Computed values

| Crystal | Space group | Functional | Remark | Result |
|---|---|---|---|---|
| luzonite Ga3AlAs4 | P-43m | r2SCAN + SOC | - | intrinsic electrical conductivity divided by the relaxation time at 600 K 3.4e-05 ×10¹⁸ per Ω m s; intrinsic electrical conductivity divided by the relaxation time at 900 K 0.0035 ×10¹⁸ per Ω m s |
| IrSiS | P21/c | HSE06 + SOC | - | undoped electrical conductivity over relaxation time along the best-conducting direction at 900 K 0.00031 ×10¹⁸ per Ω m s; second-largest eigenvalue of the σ/τ tensor at zero doping and 900 K 0.00025 ×10¹⁸ per Ω m s; undoped electrical conductivity normalised by relaxation time τ (third principal axis, 900 K) 0.00022 ×10¹⁸ per Ω m s |
| Cd3O2S | Cc, #9 | r2SCAN + SOC | The undoped crystal's own electrons and holes change the coefficient by 10 μV/K or more up to 10¹⁹ per cm³ at 600 K and up to 10²⁰ at 900 K, and the second set's often at heavier doping and lower temperature too. Those values, of which some even have their sign reversed, hang on the gap, and on giving electrons and holes the same relaxation time. r2SCAN usually makes a gap too narrow. HSE06 gives these bands a gap of 1.14 eV | undoped electrical conductivity over relaxation time along the best-conducting direction at room temperature 0.00064 ×10¹⁸ per Ω m s; undoped electrical conductivity over relaxation time along the best-conducting direction at 600 K 0.11 ×10¹⁸ per Ω m s; undoped electrical conductivity over relaxation time along the best-conducting direction at 900 K 0.71 ×10¹⁸ per Ω m s; second-largest eigenvalue of the σ/τ tensor at zero doping and 300 K 0.00049 ×10¹⁸ per Ω m s; second-largest eigenvalue of the σ/τ tensor at zero doping and 600 K 0.090 ×10¹⁸ per Ω m s; second-largest eigenvalue of the σ/τ tensor at zero doping and 900 K 0.63 ×10¹⁸ per Ω m s |
| ZnBi2O4 | C2/m, #12 | r2SCAN + SOC | - | undoped electrical conductivity over relaxation time along the best-conducting direction at 900 K 6.6e-05 ×10¹⁸ per Ω m s; second-largest eigenvalue of the σ/τ tensor at zero doping and 900 K 3.7e-05 ×10¹⁸ per Ω m s; undoped electrical conductivity normalised by relaxation time τ (third principal axis, 900 K) 1.4e-05 ×10¹⁸ per Ω m s |
| samarium trihydride | P-3c1, #165 | r2SCAN + SOC | The undoped crystal's own electrons and holes change the coefficient by 10 μV/K or more up to 10¹⁸ per cm³ at 300 K, up to 10¹⁹ at 600 K and up to 10¹⁹ at 900 K, and the second set's often at heavier doping and lower temperature too. Those values hang on the gap, and on giving electrons and holes the same relaxation time. r2SCAN usually makes a gap too narrow. In the DFT code and without spin-orbit coupling, HSE06 gives these bands a gap of 0.43 eV | undoped electrical conductivity over relaxation time along the a axis at room temperature 0.052 ×10¹⁸ per Ω m s; undoped electrical conductivity over relaxation time along the a axis at 600 K 0.56 ×10¹⁸ per Ω m s; undoped electrical conductivity over relaxation time along the a axis at 900 K 1.6 ×10¹⁸ per Ω m s; intrinsic σ/τ along c at room temperature 0.056 ×10¹⁸ per Ω m s; intrinsic σ/τ along c at 600 K 0.60 ×10¹⁸ per Ω m s; intrinsic σ/τ along c at 900 K 1.7 ×10¹⁸ per Ω m s |
| ScH3 | Fm-3m | r2SCAN + SOC | The undoped crystal's own electrons and holes change the coefficient by 10 μV/K or more up to 10²¹ per cm³ at 300 K, up to 10²¹ at 600 K and up to 10²¹ at 900 K, and the second set's often at heavier doping and lower temperature too. Those values, of which some even have their sign reversed, hang on the overlap, and on giving electrons and holes the same relaxation time. r2SCAN can close a real gap. HSE06 gives these bands no gap | intrinsic electrical conductivity divided by the relaxation time at room temperature 140 ×10¹⁸ per Ω m s; intrinsic electrical conductivity divided by the relaxation time at 600 K 140 ×10¹⁸ per Ω m s; intrinsic electrical conductivity divided by the relaxation time at 900 K 160 ×10¹⁸ per Ω m s |
| GaHg2AgS4 | I-42m, #121 | HSE06 + SOC | - | intrinsic electrical conductivity divided by the relaxation time at 900 K 0.0052 ×10¹⁸ per Ω m s |
| RhY2SbO7 | Imma, #74 | r2SCAN + SOC | - | undoped electrical conductivity over relaxation time along the a axis at 900 K 0.0014 ×10¹⁸ per Ω m s; intrinsic electrical conductivity in the b direction divided by the relaxation time at 900 K 0.0012 ×10¹⁸ per Ω m s; intrinsic σ/τ along c at 900 K 0.0014 ×10¹⁸ per Ω m s |
| Ga2Te3 | Imm2 | HSE06 + SOC | - | undoped electrical conductivity over relaxation time along the a axis at 600 K 0.0026 ×10¹⁸ per Ω m s; undoped electrical conductivity over relaxation time along the a axis at 900 K 0.092 ×10¹⁸ per Ω m s; intrinsic electrical conductivity in the b direction divided by the relaxation time at 600 K 0.00040 ×10¹⁸ per Ω m s; intrinsic electrical conductivity in the b direction divided by the relaxation time at 900 K 0.017 ×10¹⁸ per Ω m s; intrinsic σ/τ along c at 600 K 0.0013 ×10¹⁸ per Ω m s; intrinsic σ/τ along c at 900 K 0.044 ×10¹⁸ per Ω m s |
| BaCaMgP2 | Cmc21 | HSE06 + SOC | - | intrinsic electrical conductivity divided by the relaxation time at 900 K 0.0010 ×10¹⁸ per Ω m s |
| SnPdSe4 | C2/m, #12 | HSE06 + SOC | - | undoped electrical conductivity over relaxation time along the best-conducting direction at room temperature 0.0081 ×10¹⁸ per Ω m s; undoped electrical conductivity over relaxation time along the best-conducting direction at 600 K 0.50 ×10¹⁸ per Ω m s; undoped electrical conductivity over relaxation time along the best-conducting direction at 900 K 2.4 ×10¹⁸ per Ω m s; second-largest eigenvalue of the σ/τ tensor at zero doping and 300 K 0.0041 ×10¹⁸ per Ω m s; second-largest eigenvalue of the σ/τ tensor at zero doping and 600 K 0.29 ×10¹⁸ per Ω m s; second-largest eigenvalue of the σ/τ tensor at zero doping and 900 K 1.5 ×10¹⁸ per Ω m s |
| Zr2HfCa3N6 | C2/m, #12 | r2SCAN + SOC | The undoped crystal's own electrons and holes change the coefficient by 10 μV/K or more up to 10¹⁸ per cm³ at 900 K, and the second set's often at heavier doping and lower temperature too. Those values hang on the gap, and on giving electrons and holes the same relaxation time. r2SCAN usually makes a gap too narrow. HSE06 gives these bands a gap of 1.38 eV | intrinsic electrical conductivity divided by the relaxation time at 600 K 0.0026 ×10¹⁸ per Ω m s; intrinsic electrical conductivity divided by the relaxation time at 900 K 0.068 ×10¹⁸ per Ω m s |
| GaSe2 | P-1, #2 | HSE06 + SOC | - | intrinsic electrical conductivity divided by the relaxation time at 900 K 0.0033 ×10¹⁸ per Ω m s |
| PdCa2BaO5 | Immm, #71 | r2SCAN + SOC | The undoped crystal's own electrons and holes change the coefficient by 10 μV/K or more up to 10²⁰ per cm³ at 300 K, up to 10²¹ at 600 K and up to 10²¹ at 900 K, and the second set's often at heavier doping and lower temperature too. Those values, of which some even have their sign reversed, hang on the overlap, and on giving electrons and holes the same relaxation time. r2SCAN can close a real gap. HSE06 gives these bands a gap of 1.29 eV | intrinsic electrical conductivity divided by the relaxation time at room temperature 5.0 ×10¹⁸ per Ω m s; intrinsic electrical conductivity divided by the relaxation time at 600 K 14 ×10¹⁸ per Ω m s; intrinsic electrical conductivity divided by the relaxation time at 900 K 25 ×10¹⁸ per Ω m s |
| Sr3GeO | Pnma | r2SCAN + SOC | The undoped crystal's own electrons and holes change the coefficient by 10 μV/K or more up to 10¹⁸ per cm³ at 600 K and up to 10¹⁹ at 900 K, and the second set's often at heavier doping and lower temperature too. Those values hang on the gap, and on giving electrons and holes the same relaxation time. r2SCAN usually makes a gap too narrow. HSE06 gives these bands a gap of 0.70 eV | intrinsic electrical conductivity divided by the relaxation time at room temperature 3.4e-05 ×10¹⁸ per Ω m s; intrinsic electrical conductivity divided by the relaxation time at 600 K 0.020 ×10¹⁸ per Ω m s; intrinsic electrical conductivity divided by the relaxation time at 900 K 0.22 ×10¹⁸ per Ω m s |
| MgBi2Te4 | R-3m, #166 | HSE06 + SOC | - | undoped electrical conductivity over relaxation time along the a axis at room temperature 0.0022 ×10¹⁸ per Ω m s; undoped electrical conductivity over relaxation time along the a axis at 600 K 0.15 ×10¹⁸ per Ω m s; undoped electrical conductivity over relaxation time along the a axis at 900 K 0.79 ×10¹⁸ per Ω m s; intrinsic σ/τ along c at room temperature 0.00051 ×10¹⁸ per Ω m s; intrinsic σ/τ along c at 600 K 0.024 ×10¹⁸ per Ω m s; intrinsic σ/τ along c at 900 K 0.11 ×10¹⁸ per Ω m s |
| InNaSe2 | R-3m, #166 | HSE06 + SOC | - | undoped electrical conductivity over relaxation time along the a axis at 900 K 0.00033 ×10¹⁸ per Ω m s; intrinsic σ/τ along c at 900 K 0.00016 ×10¹⁸ per Ω m s |
| Ga2InAs3 | Cc, #9 | r2SCAN + SOC | The undoped crystal's own electrons and holes change the coefficient by 10 μV/K or more up to 10¹⁸ per cm³ at 900 K, and the second set's often at heavier doping and lower temperature too. Those values hang on the gap, and on giving electrons and holes the same relaxation time. r2SCAN usually makes a gap too narrow. HSE06 gives these bands a gap of 0.91 eV | intrinsic electrical conductivity divided by the relaxation time at room temperature 1.9e-05 ×10¹⁸ per Ω m s; intrinsic electrical conductivity divided by the relaxation time at 600 K 0.013 ×10¹⁸ per Ω m s; intrinsic electrical conductivity divided by the relaxation time at 900 K 0.14 ×10¹⁸ per Ω m s |
| Ag2Ba2SbP | P-6m2, #187 | r2SCAN + SOC | The undoped crystal's own electrons and holes change the coefficient by 10 μV/K or more up to 10¹⁸ per cm³ at 300 K, up to 10¹⁹ at 600 K and up to 10²⁰ at 900 K, and the second set's often at heavier doping and lower temperature too. Those values hang on the gap, and on giving electrons and holes the same relaxation time. r2SCAN usually makes a gap too narrow. HSE06 gives these bands a gap of 0.38 eV | intrinsic electrical conductivity divided by the relaxation time at room temperature 0.18 ×10¹⁸ per Ω m s; intrinsic electrical conductivity divided by the relaxation time at 600 K 1.5 ×10¹⁸ per Ω m s; intrinsic electrical conductivity divided by the relaxation time at 900 K 4.1 ×10¹⁸ per Ω m s |
| YRhTe | F-43m | HSE06 + SOC | - | intrinsic electrical conductivity divided by the relaxation time at 600 K 0.0014 ×10¹⁸ per Ω m s; intrinsic electrical conductivity divided by the relaxation time at 900 K 0.040 ×10¹⁸ per Ω m s |
| SnZnCu2Se2S2 | Fmm2, #42 | r2SCAN + SOC | The undoped crystal's own electrons and holes change the coefficient by 10 μV/K or more up to 10¹⁸ per cm³ at 300 K, up to 10¹⁹ at 600 K and up to 10²⁰ at 900 K, and the second set's often at heavier doping and lower temperature too. Those values, of which some even have their sign reversed, hang on the gap, and on giving electrons and holes the same relaxation time. r2SCAN usually makes a gap too narrow. HSE06 gives these bands a gap of 0.82 eV | undoped electrical conductivity over relaxation time along the a axis at room temperature 0.095 ×10¹⁸ per Ω m s; undoped electrical conductivity over relaxation time along the a axis at 600 K 0.82 ×10¹⁸ per Ω m s; undoped electrical conductivity over relaxation time along the a axis at 900 K 2.3 ×10¹⁸ per Ω m s; intrinsic electrical conductivity in the b direction divided by the relaxation time at room temperature 0.065 ×10¹⁸ per Ω m s; intrinsic electrical conductivity in the b direction divided by the relaxation time at 600 K 0.67 ×10¹⁸ per Ω m s; intrinsic electrical conductivity in the b direction divided by the relaxation time at 900 K 2.0 ×10¹⁸ per Ω m s |
| InMg2CuSe4 | Cm, #8 | r2SCAN + SOC | The undoped crystal's own electrons and holes change the coefficient by 10 μV/K or more up to 10¹⁸ per cm³ at 300 K, up to 10¹⁹ at 600 K and up to 10²⁰ at 900 K, and the second set's often at heavier doping and lower temperature too. Those values, of which some even have their sign reversed, hang on the gap, and on giving electrons and holes the same relaxation time. r2SCAN usually makes a gap too narrow. HSE06 gives these bands a gap of 1.02 eV | undoped electrical conductivity normalised by relaxation time τ (third principal axis, 300 K) 0.0084 ×10¹⁸ per Ω m s; undoped electrical conductivity normalised by relaxation time τ (third principal axis, 600 K) 0.24 ×10¹⁸ per Ω m s; undoped electrical conductivity normalised by relaxation time τ (third principal axis, 900 K) 0.83 ×10¹⁸ per Ω m s |
| SrCaZnSbP | Cmc21 | r2SCAN + SOC | The undoped crystal's own electrons and holes change the coefficient by 10 μV/K or more up to 10¹⁸ per cm³ at 600 K and up to 10¹⁹ at 900 K, and the second set's often at heavier doping and lower temperature too. Those values hang on the gap, and on giving electrons and holes the same relaxation time. r2SCAN usually makes a gap too narrow. HSE06 gives these bands a gap of 0.61 eV | intrinsic electrical conductivity divided by the relaxation time at room temperature 0.0031 ×10¹⁸ per Ω m s; intrinsic electrical conductivity divided by the relaxation time at 600 K 0.19 ×10¹⁸ per Ω m s; intrinsic electrical conductivity divided by the relaxation time at 900 K 0.91 ×10¹⁸ per Ω m s |
| diindium tritelluride | Imm2, #44 | r2SCAN + SOC | The undoped crystal's own electrons and holes change the coefficient by 10 μV/K or more up to 10¹⁸ per cm³ at 600 K and up to 10¹⁹ at 900 K, and the second set's often at heavier doping and lower temperature too. Those values, of which some even have their sign reversed, hang on the gap, and on giving electrons and holes the same relaxation time. r2SCAN usually makes a gap too narrow. HSE06 gives these bands a gap of 0.86 eV | undoped electrical conductivity over relaxation time along the a axis at room temperature 4.3e-05 ×10¹⁸ per Ω m s; undoped electrical conductivity over relaxation time along the a axis at 600 K 0.028 ×10¹⁸ per Ω m s; undoped electrical conductivity over relaxation time along the a axis at 900 K 0.35 ×10¹⁸ per Ω m s; intrinsic electrical conductivity in the b direction divided by the relaxation time at room temperature 2.1e-05 ×10¹⁸ per Ω m s; intrinsic electrical conductivity in the b direction divided by the relaxation time at 600 K 0.012 ×10¹⁸ per Ω m s; intrinsic electrical conductivity in the b direction divided by the relaxation time at 900 K 0.13 ×10¹⁸ per Ω m s |
| NiNbAs | Pnma, #62 | HSE06 + SOC | - | intrinsic electrical conductivity divided by the relaxation time at room temperature 80 ×10¹⁸ per Ω m s; intrinsic electrical conductivity divided by the relaxation time at 600 K 94 ×10¹⁸ per Ω m s; intrinsic electrical conductivity divided by the relaxation time at 900 K 110 ×10¹⁸ per Ω m s |
| BiLaO2Te | I4mm, #107 | r2SCAN + SOC | The undoped crystal's own electrons and holes change the coefficient by 10 μV/K or more up to 10¹⁸ per cm³ at 600 K and up to 10¹⁹ at 900 K, and the second set's often at heavier doping and lower temperature too. Those values hang on the gap, and on giving electrons and holes the same relaxation time. r2SCAN usually makes a gap too narrow. HSE06 gives these bands a gap of 1.01 eV | intrinsic electrical conductivity divided by the relaxation time at 600 K 0.0059 ×10¹⁸ per Ω m s; intrinsic electrical conductivity divided by the relaxation time at 900 K 0.13 ×10¹⁸ per Ω m s |
| CaY2Te4 | P2/m | r2SCAN + SOC | The undoped crystal's own electrons and holes change the coefficient by 10 μV/K or more up to 10¹⁹ per cm³ at 900 K, and the second set's often at heavier doping and lower temperature too. Those values hang on the gap, and on giving electrons and holes the same relaxation time. r2SCAN usually makes a gap too narrow. HSE06 gives these bands a gap of 0.90 eV | intrinsic electrical conductivity divided by the relaxation time at room temperature 6.6e-06 ×10¹⁸ per Ω m s; intrinsic electrical conductivity divided by the relaxation time at 600 K 0.0087 ×10¹⁸ per Ω m s; intrinsic electrical conductivity divided by the relaxation time at 900 K 0.13 ×10¹⁸ per Ω m s |
| Ga2Ag2Se3S | C2, #5 | r2SCAN + SOC | The undoped crystal's own electrons and holes change the coefficient by 10 μV/K or more up to 10¹⁸ per cm³ at 900 K, and the second set's often at heavier doping and lower temperature too. Those values hang on the gap, and on giving electrons and holes the same relaxation time. r2SCAN usually makes a gap too narrow. HSE06 gives these bands a gap of 1.61 eV | undoped electrical conductivity over relaxation time along the best-conducting direction at 600 K 0.00018 ×10¹⁸ per Ω m s; undoped electrical conductivity over relaxation time along the best-conducting direction at 900 K 0.011 ×10¹⁸ per Ω m s; second-largest eigenvalue of the σ/τ tensor at zero doping and 600 K 0.00016 ×10¹⁸ per Ω m s; second-largest eigenvalue of the σ/τ tensor at zero doping and 900 K 0.010 ×10¹⁸ per Ω m s; undoped electrical conductivity normalised by relaxation time τ (third principal axis, 600 K) 0.00016 ×10¹⁸ per Ω m s; undoped electrical conductivity normalised by relaxation time τ (third principal axis, 900 K) 0.0099 ×10¹⁸ per Ω m s |
| Ag2GeTe2Se | Cmc21, #36 | HSE06 + SOC | - | undoped electrical conductivity over relaxation time along the a axis at room temperature 5e-05 ×10¹⁸ per Ω m s; undoped electrical conductivity over relaxation time along the a axis at 600 K 0.022 ×10¹⁸ per Ω m s; undoped electrical conductivity over relaxation time along the a axis at 900 K 0.17 ×10¹⁸ per Ω m s; intrinsic electrical conductivity in the b direction divided by the relaxation time at room temperature 5.7e-05 ×10¹⁸ per Ω m s; intrinsic electrical conductivity in the b direction divided by the relaxation time at 600 K 0.025 ×10¹⁸ per Ω m s; intrinsic electrical conductivity in the b direction divided by the relaxation time at 900 K 0.21 ×10¹⁸ per Ω m s |
| BiCa2Ba2SbO | I4mm, #107 | HSE06 + SOC | - | intrinsic electrical conductivity divided by the relaxation time at room temperature 0.00063 ×10¹⁸ per Ω m s; intrinsic electrical conductivity divided by the relaxation time at 600 K 0.073 ×10¹⁸ per Ω m s; intrinsic electrical conductivity divided by the relaxation time at 900 K 0.44 ×10¹⁸ per Ω m s |
| half-Heusler PdYSb | - | HSE06 + SOC | - | intrinsic electrical conductivity divided by the relaxation time at room temperature 0.0061 ×10¹⁸ per Ω m s; intrinsic electrical conductivity divided by the relaxation time at 600 K 0.39 ×10¹⁸ per Ω m s; intrinsic electrical conductivity divided by the relaxation time at 900 K 1.9 ×10¹⁸ per Ω m s |
| PdLaAs | P63/mmc, #194 | r2SCAN + SOC | The undoped crystal's own electrons and holes change the coefficient by 10 μV/K or more up to 10²⁰ per cm³ at 300 K, up to 10²⁰ at 600 K and up to 10²⁰ at 900 K, and the second set's often at heavier doping and lower temperature too. Those values, of which some even have their sign reversed, hang on the overlap, and on giving electrons and holes the same relaxation time. r2SCAN can close a real gap. HSE06 gives these bands no gap | intrinsic electrical conductivity divided by the relaxation time at room temperature 25 ×10¹⁸ per Ω m s; intrinsic electrical conductivity divided by the relaxation time at 600 K 29 ×10¹⁸ per Ω m s; intrinsic electrical conductivity divided by the relaxation time at 900 K 37 ×10¹⁸ per Ω m s |